DFT results

Task: estimate the GGA-PBEsol result for Ti2Nb2MoNi in P4mm.
Answer: volume of the conventional unit cell 92.59 Å³ and number of formula units Z 1

Task: estimate the r2SCAN meta-GGA result for the Hf-Cu-Ga compound Hf₃Cu₄Ga₄ in Immm, #71.
Answer: cell volume V (22 atoms) 339.2 Å³

Q: What does GGA-PBEsol give for In₄AlGaP₂As₄ in Cm, #8?
A: The unit cell volume is 609.7 Å³, the number of atoms in the cell is 24 and the volume per atom is 25.40 Å³.

Q: What does PET-OMat-S (machine-learned potential) give for the titanium tin sulfide TiSn₃S₈ in R3̄m, #166?
A: The volume of the conventional unit cell (hexagonal axes, Z = 3) is 842.8 Å³.

Task: estimate the r2SCAN meta-GGA result for the Rh-Pt-Ni-Al compound RhPtNi₃Al₁₀ in Pm, #6.
Answer: unit-cell volume (15 atoms) 237.1 Å³

Task: estimate the r2SCAN meta-GGA result for KTi₂CO₂ in P6₃/mmc, #194.
Answer: cell volume (Z = 2) 138.2 Å³ and volume per atom 11.52 Å³

Task: estimate the r2SCAN meta-GGA result for Mg2CoSe3 in Cmc21.
Answer: conventional cell volume (Z = 4) 594.7 Å³

Q: What does PET-OMAD-S (machine-learned potential) give for the cadmium zirconium oxide CdZrO₃ in R3̄, #148?
A: The unit cell volume (hexagonal axes) is 393.9 Å³ and the number of atoms in the cell is 30.

Q: What does r2SCAN+D3(BJ) give for the cesium gold bromide Cs₂AuBr in P4/mmm, #123?
A: The cell volume V (4 atoms) is 155.0 Å³ and the volume per atom is 38.75 Å³.

Task: estimate the PET-OMAD-S+D3(BJ) (machine-learned potential) result for the indium gallium aluminum antimonide InGa₂Al₃Sb₆ in C2, #5.
Answer: volume of the conventional unit cell (Z = 2) 689.6 Å³

Q: What does EAM (force field) give for the Ni-Ag compound Ni₃Ag in I4/mmm, #139?
A: The unit-cell volume is 205.5 Å³ and the number of atoms in the cell is 16.

Q: What does r2SCAN+rVV10 give for the Hf-Pd-Ag-Ga compound HfPdAgGa in F4̄3m, #216?
A: The cell volume V is 265.7 Å³ and the number of atoms in the cell is 16.